formula	symmetry	method	result
rhombohedral FrRb2Ag3As2	R-3m	rMS-RPBEl	unit-cell volume (hexagonal axes, 24 atoms) 804.0 Å³; volume per atom 33.50 Å³
orthorhombic MgZr3Pt2PdAl2	Amm2	MACE-MPA-0 (machine-learned potential)	unit-cell volume (Z = 2) 330.1 Å³